Calculated properties

PBE0 run on rutile GeO2 (#136), vacancy–Ga defect pair (V_O–Ga_Ge) finished: binding energy of the complex (Ga_Ge^{1-} + V_O^{2+} → (Ga_Ge–V_O)^{1+}, energy cost of separating the pair) = 1.08 eV, binding energy of the complex (Ga_Ge^{1-} + V_O^{0} → (Ga_Ge–V_O)^{1-}, energy cost of separating the pair) = 0.35 eV
HSE06 run on alpha-Al2O3, N–Mg defect pair (N_O–Mg_Al) (remark: Mg_Al–N_O(-2) is lower with its parts further apart) finished: binding energy of the complex (EF = Ev + Eg/2, energy cost of separating the pair) = -1.01 eV, binding energy of the complex (n-type limit, EF = Ec, energy cost of separating the pair) = -1.01 eV
r²SCAN run on Hf1 O4 Zr1 (#7), Mg–Ga defect pair (Mg_Hf–Ga_Hf), compositionally ordered alloy (remark: the host may rearrange around Ga_Hf–Mg_Hf(+1); the host may rearrange around Mg_Hf(+1); a lower state of Mg_Hf(+1) may be missing) finished: binding energy of the complex (Ga_Hf^{0} + Mg_Hf^{1+} → (Ga_Hf–Mg_Hf)^{1+}, energy cost of separating the pair) = 0.83 eV
HSE06 run on m-HfO2, Sc–Lu defect pair (Sc_Hf–Lu_Hf) (remark: the host may rearrange around Lu_Hf–Sc_Hf(+2); the host may rearrange around Sc_Hf(+1)) finished: binding energy of the complex (Lu_Hf^{1+} + Sc_Hf^{1+} → (Lu_Hf–Sc_Hf)^{2+}, energy cost of separating the pair) = 0.91 eV
PBE0 run on InGaZnO4 (P2/m), Sn on Ga's site next to W on In's site, an ordered alloy (remark: Sn_Ga–W_In(+3) can rearrange into a lower defect) finished: binding energy of the complex (Sn_Ga^{1+} + W_In^{2+} → (Sn_Ga–W_In)^{3+}, energy cost of separating the pair) = -0.55 eV
r²SCAN run on β-Si3N4 (P63/m), Al on Si's site next to Ge on Si's site finished: binding energy of the complex (Al_Si^{0} + Ge_Si^{0} → (Al_Si–Ge_Si)^{0}, energy cost of separating the pair) = -0.06 eV, binding energy of the complex (Al_Si^{1-} + Ge_Si^{0} → (Al_Si–Ge_Si)^{1-}, energy cost of separating the pair) = -0.05 eV
HSE06 run on Ga1 N1, H–C defect pair (H_i–C_N) finished: binding energy of the complex (C_N^{1-} + H_i^{1+} → (C_N–H_i)^{0}, energy cost of separating the pair) = 1.26 eV
r²SCAN run on baddeleyite (ZrO2), vacancy–Ca defect pair (V_O–Ca_Zr) (remark: the host may rearrange around Ca_Zr–v_O(+2); a lower state of Ca_Zr–v_O(+2) may be missing; the host may rearrange around Ca_Zr(0)) finished: binding energy of the complex (Ca_Zr^{0} + V_O^{2+} → (Ca_Zr–V_O)^{2+}, energy cost of separating the pair) = 0.84 eV
HSE06 run on 4H-SiC, H–H defect pair (H_i–H_i) finished: binding energy of the complex (H_i^{1+} + H_i^{1+} → (H_i–H_i)^{2+}, energy cost of separating the pair) = -0.24 eV, binding energy of the complex (H_i^{1-} + H_i^{1+} → (H_i–H_i)^{0}, energy cost of separating the pair) = 1.76 eV, binding energy of the complex (H_i^{1-} + H_i^{1-} → (H_i–H_i)^{2-}, energy cost of separating the pair) = -0.32 eV
r²SCAN run on diamond cubic Si (Fd-3m), Ga on Si's site next to Pt on Si's site finished: binding energy of the complex (Ga_Si^{1-} + Pt_Si^{2+} → (Ga_Si–Pt_Si)^{1+}, energy cost of separating the pair) = 0.98 eV, binding energy of the complex (Ga_Si^{1-} + Pt_Si^{1+} → (Ga_Si–Pt_Si)^{0}, energy cost of separating the pair) = 0.63 eV, binding energy of the complex (Ga_Si^{1-} + Pt_Si^{0} → (Ga_Si–Pt_Si)^{1-}, energy cost of separating the pair) = 0.28 eV
PBE0 run on MgO (Fm-3m), N on O's site next to Ti on Mg's site finished: binding energy of the complex (N_O^{0} + Ti_Mg^{2+} → (N_O–Ti_Mg)^{2+}, energy cost of separating the pair) = 0.31 eV, binding energy of the complex (N_O^{1-} + Ti_Mg^{2+} → (N_O–Ti_Mg)^{1+}, energy cost of separating the pair) = 2.38 eV, binding energy of the complex (N_O^{1-} + Ti_Mg^{1+} → (N_O–Ti_Mg)^{0}, energy cost of separating the pair) = 1.38 eV, binding energy of the complex (N_O^{1-} + Ti_Mg^{0} → (N_O–Ti_Mg)^{1-}, energy cost of separating the pair) = 0.22 eV
PBE0 run on cubic BN, Si–Be defect pair (Si_B–Be_B) finished: binding energy of the complex (Be_B^{1-} + Si_B^{1+} → (Be_B–Si_B)^{0}, energy cost of separating the pair) = 0.87 eV
r²SCAN run on Ga1 P1, Zn–Si defect pair (Zn_Ga–Si_Ga) finished: binding energy of the complex (Si_Ga^{1+} + Zn_Ga^{1-} → (Si_Ga–Zn_Ga)^{0}, energy cost of separating the pair) = 0.36 eV
PBE0 run on hafnon (HfSiO4), Ti–La defect pair (Ti_Hf–La_Hf) finished: binding energy of the complex (La_Hf^{1+} + Ti_Hf^{1+} → (La_Hf–Ti_Hf)^{2+}, energy cost of separating the pair) = 0.46 eV, binding energy of the complex (La_Hf^{1+} + Ti_Hf^{0} → (La_Hf–Ti_Hf)^{1+}, energy cost of separating the pair) = 0.46 eV, binding energy of the complex (La_Hf^{0} + Ti_Hf^{0} → (La_Hf–Ti_Hf)^{0}, energy cost of separating the pair) = 0.50 eV, binding energy of the complex (La_Hf^{1-} + Ti_Hf^{0} → (La_Hf–Ti_Hf)^{1-}, energy cost of separating the pair) = 0.08 eV, binding energy of the complex (La_Hf^{1-} + Ti_Hf^{1-} → (La_Hf–Ti_Hf)^{2-}, energy cost of separating the pair) = -0.22 eV, binding energy of the complex (La_Hf^{1-} + Ti_Hf^{2-} → (La_Hf–Ti_Hf)^{3-}, energy cost of separating the pair) = -0.47 eV